formula & symmetry & functional & remark & Zn$_5$S$_4$Te–Mg$_5$S$_4$Te mixing energy (I$\bar{4}$ endmembers as reference) [meV per atom] \\
\hline
Mg$_3$Zn$_2$S$_4$Te & P1 & OFR2 & doubtful: it includes the strain energy of another functional's geometry & 18.75 \\